First-principles data

La2CuO4 (space group Cmce), start: r²SCAN; spin-polarised G0W0@r2SCAN (with r2SCAN+U's spin-orbit coupling added); conduction band edge spin splitting (r2SCAN+G0W0 with SOC): 0.00 eV; r2SCAN+G0W0+SOC separation between the conduction band edge and the lowest unoccupied d state: 0.00 eV